First-principles data

r²SCAN run on Ba4Zr3TiO12 [P4/mmm] finished: bulk modulus = 166 GPa